First-principles data

formula  symmetry  case  functional  remark  result
RbDyO2  R-3m  Rb vacancy  r²SCAN with HSE06 band edges  further charges may be stable  ZPL of the conduction-band-to-defect transition (initial charge state 0) 4.23 eV; reorganisation energy λ for electron capture by a centre of charge 0 0.96 eV; average phonon energy for electron capture in charge state 0 40 meV; lower bound on the Huang–Rhys factor S for electron capture in charge state 0 23.8; classical ΔE_b for nonradiative electron capture at charge 0 2.77 eV; E_em (radiative e⁻ capture, initial charge 0) 3.27 eV
Mg3Si4(BF4)6F16  P-3, #147  -  HSE06  -  calculated min. direct gap 10.36 eV